Calculated properties

Formula, Symmetry, Functional, Remark, Longitudinal wave speed cL [km/s], Transverse sound velocity [km/s], Average speed of sound [km/s], Debye characteristic temperature [K], Minimum lattice thermal conductivity κ_min [W/m-K]
W5Sb4, I4/m, r²SCAN, "metallic, and in good metals electrons carry most of the heat", 3.15, 1.85, 2.05, 225, 0.52